Task: estimate the DFT-r2SCAN result for Gd₂CF₂ (No. 164).
Answer: Vzz(F) 0.29 ×10²¹ V/m² and asymmetry parameter of the electric field gradient at F 0.03

Q: What does DFT-r2SCAN give for amorphous La₀.₄₃Al₀.₃₇Hf₀.₂O₁.₆ (remark: a learned potential made the glass)?
A: The static dielectric constant is 17.920.

Q: What does DFT-r2SCAN give for the (001) surface of LaCoAl (P21/c) (10.1 Å film)?
A: The mean nearest-neighbor separation is 2.306 Å, the slab thickness between the outermost nuclei is 8.504 Å and the minimum atomic pair distance r_min is 2.190 Å.

Q: What does DFT-r2SCAN give for Y6NiPt3Ag6 (P-6)?
A: The crystallographic density Dx is 8.815 g/cm3, the mean nearest-neighbor separation is 2.863 Å, the cell length a is 7.366 Å, the length of lattice vector c is 7.314 Å, the mean nearest-neighbour (NN) distance of platinum for a coordination number of 9 is 2.908 Å and the mean nearest-neighbour (NN) distance of nickel for a coordination number of 9 is 2.859 Å.

Task: estimate the r²SCAN shifted to the HSE06 gap result for KTmS₂ (No. 166) (remark: 4f levels left out).
Answer: photon energy at which the direct absorption coefficient reaches 1 μm⁻¹ 4.18 eV, computed optical absorption onset relative to Eg 0.86 eV, photon energy at which the direct absorption coefficient reaches 10 μm⁻¹ 4.22 eV, optical absorption coefficient for vertical transitions at a wavelength of 589 nm 0.00 per μm and ideal solar cell efficiency for a 0.5 μm thick absorber with direct absorption only 0.0 %

Q: What does DFT-r2SCAN give for TiMnTe₄ (No. 164) (P = 0.5 GPa)?
A: The density of states N(E) averaged over approximately EF ± 0.2 eV is 0.493 states/eV per atom, the DOS spin polarization near EF is 52.19 % and the maximum local spin moment is 3.603 Bohr magnetons.

Task: estimate the WC result for Sr₂CaInO (No. 123).
Answer: minimum optical phonon frequency ω_min at the Γ point (imaginary modes negative) 78.39 cm⁻¹

Q: What does AFQMC on the volume (with the RPA's size correction) give for Th₃P₂N₂ (No. 166)?
A: The equilibrium volume V0 from auxiliary-field QMC is 21.36 A^3/atom, the auxiliary-field quantum Monte Carlo correction to the volume is -1.3 % and the bulk modulus K calculated with AFQMC is 124 GPa.